Computed values

1L ZrNCl on a TaN(100) electrode by r2SCAN+rVV10 → unrelaxed W_sep 1.28 J/m2, interfacial spacing 2.64 Å, work function Φ of the contact 3.04 eV, vacuum level shift on adding the 2D layer 1.45 eV